amorphous La42Ta31Ge27 oxide | r2SCAN+rVV10 (remark: a learned potential made the glass; this method failed its lab check; its conductivities tend to be low) | Allen-Feldman thermal conductivity (600 K) 0.726 W/(m K)
BaCoN (Pnma) | r2SCAN | electron effective mass 0.37 electron masses
MoAl₅ (P6₃22), Al(2p) photoemission peak, reference: aluminium, in space group 225 | r2SCAN | binding energy from the Fermi level 72.51 eV | binding energy shift -0.19 eV | initial state part of the shift -0.43 eV | screening part of the shift 0.25 eV
C5H5BrN2 (P21/c) | r2SCAN+rVV10 | electron effective mass 8.90 electron masses